Computed values

Calculations on interstitial W (W<sub>i</sub>) in O4 W1 Zn2 (space group C2/c) with hybrid DFT (HSE06) yield a charge-state transition level (+3/+2) referenced to the VBM of 0.28 eV and a charge-state transition level (+3/+2) under the CBM of 1.59 eV. Calculations on amorphous O<sub>60</sub>Sn<sub>20</sub>Zn<sub>20</sub> with r2SCAN+rVV10 (remark: a learned potential made the glass) yield a ρ of 6.31 g/cc. Calculations on tetragonal TaAs (001)/cubic LaSe (100) with r2SCAN+rVV10 yield a closest atomic contact across the interface of 2.58 Å. Calculations on BaIn4Sb2 (space group C2/m) with AM05 (remark: doubtful: it includes the strain energy of another functional's geometry) yield a ΔE<sub>f</sub> of -0.3 eV per atom.